DFT results

Crystal	Symmetry	System	Functional	Remark	Result
ZnGa1.5Al0.5O4	#227	random alloy	r2SCAN	-	mixing energy 4.2 meV/atom; interaction parameter 0.079 eV per shared site; density 5.82 g/cm³; volume above Vegard's law 0.0 %
PdRuSi2	#123	-	PBEsol+SOC	-	calculated band gap 0.00 eV
Co2Hg2SF6	#227	-	r²SCAN+U	-	field gradient Vzz (Co) 9.36 ×10²¹ V/m²; field gradient's asymmetry (Co) 0.02; quadrupole coupling size (Co) 95.1 MHz; highest NQR line (Co) 20.4 MHz; field gradient Vzz (S) 0.00 ×10²¹ V/m²; field gradient Vzz (F) 5.43 ×10²¹ V/m²
GdNO5H2	#4	-	RPBE	it relaxed far from the starting structure	calculated band gap 2.95 eV
AlInS3	#36	-	r2SCAN	-	Miller ratio 0.052 pm/V
Zn2NiHf	#63	-	r2SCAN	-	resistivity times mean free path along worst axis 64.0 ×10⁻¹⁶ Ω m²
(101) Sn2Rh2Sr surface	#139	4.1 Å thick film	r2SCAN	-	work function 4.48 eV
Al9Y2Ca	#166	-	r2SCAN	-	mean Bader charge (Ca) 1.32 e; mean Bader charge (Y) 1.39 e; mean Bader charge (Al) -0.46 e
IrTaSi	#216	As at the Si position, 1 out of 16	r2SCAN	doubtful: the moment doesn't fit the electron count, so bands are partly filled on this k-mesh	calculated widest gap near the Fermi level 0.946 eV; calculated gap between filled and empty levels 0.000 eV
NiNb2O6	Pbcn	at 300 K	r²SCAN+U	-	frequency below which heat is carried (50%) 69 cm-1; frequency below which heat is carried (90%) 196 cm-1
Hg3SeS2	#36	-	r²SCAN+rVV10	-	nearest neighbours (Hg–S) 2.55 Å; nearest neighbours (Hg–Se) 2.65 Å
Co4NbTi	#216	SL with (m, n) = (1, 1)	PBEsol+SOC	-	density of states within about 0.4 eV of the Fermi level 1.568 states/eV per atom; largest spin moment on one atom 0.401 μB; largest orbital moment on one atom, in size 0.025 μB